## Mg4SeTe3 [P3m1]
SevenNet-l3i5 (machine-learned potential) results
conventional cell volume: 259.9 Å³
number of atoms in the cell: 8

## As4Ce2PuSr [P2/m]
r2SCAN+rVV10 results
cell volume V: 220.6 Å³
number of formula units Z: 1

## Al2Au2SSe3 [C2]
DFT (PBEsol) results
unit cell volume: 358.5 Å³
number of atoms in the cell: 16

## neodymium sesquitelluride (Nd2Te3) [Pnma]
DFT (r2SCAN) results
unit cell volume: 661.6 Å³
number of atoms in the cell: 20

## Mn2AlB2 MAB phase [Cmmm]
SevenNet-l3i5 (machine-learned potential) results
unit cell volume (Z = 2): 90.95 Å³
volume per atom: 9.095 Å³

## EuHgPb [P6_3mc]
DFT (r2SCAN) results
conventional cell volume: 174.4 Å³
number of atoms in the cell: 6

## K3Nd2Se6Sm [C2/m]
r2SCAN+rVV10 results
conventional cell volume (Z = 2): 724.6 Å³

## CsMn2Sb2 [Pmmn]
DFT (r2SCAN) results
conventional cell volume: 322.3 Å³
number of formula units Z: 2

## Mg2TiS4 [Cmmm]
rev-vdW-DF2 results
cell volume V (Z = 2): 269.1 Å³
volume per atom: 19.22 Å³

## As3In2K3 [Cmce]
r2SCAN+rVV10 results
unit cell volume (64 atoms): 1973 Å³

## zinc tin diarsenide (ZnSnAs2) [P-4m2]
DFT-LDA results
unit cell volume: 96.78 Å³
number of atoms in the cell: 4

## HgPb5Se6 [C2/m]
DFT (r2SCAN) results
volume of the conventional unit cell (24 atoms): 685.6 Å³

## Mg2SrZn3 [Cmmm]
DFT (r2SCAN) results
conventional cell volume: 258.0 Å³
number of formula units Z: 2

## Nb6PdRh [P4/mmm]
DFT (r2SCAN) results
unit cell volume: 135.4 Å³
number of formula units Z: 1
volume per atom: 16.92 Å³

## rock-salt TaC [Fm-3m]
DFT (PBEsol) results
cell volume V: 87.52 Å³
number of atoms in the cell: 8

## ordered BeSe0.4Te0.6 [I-4m2]
hybrid DFT (HSE06) results
unit cell volume (20 atoms): 402.6 Å³

## C2H6N10S2 [P-1]
MACE-MPA-0+D3(BJ) (machine-learned potential) results
unit cell volume: 231.3 Å³
number of formula units Z: 1

## CuO4Tc [I-4]
DFT (r2SCAN) results
conventional cell volume: 247.3 Å³
number of formula units Z: 2

## AsNbP [C2/m]
DFT-LDA results
cell volume: 197.5 Å³
number of formula units Z: 4
volume per atom: 16.46 Å³

## ISSc [Pmmn]
HSE06+D3 results
cell volume V: 166.8 Å³
number of atoms in the cell: 6
volume per atom: 27.80 Å³

## cubic perovskite yttrium monoaluminate [Pm-3m]
DFT-LDA results
unit-cell volume: 48.51 Å³
number of formula units Z: 1

## Ga4S2SeTe [Pm]
DFT (PBEsol) results
remark: doubtful
unit cell volume: 204.3 Å³
number of formula units Z: 1

## BaO3Tc [P6_3mc]
DFT (r2SCAN) results
unit-cell volume: 829.8 Å³
number of atoms in the cell: 60

## delta-InNi [Pm-3m]
DFT (r2SCAN) results
cell volume V (Z = 1): 30.20 Å³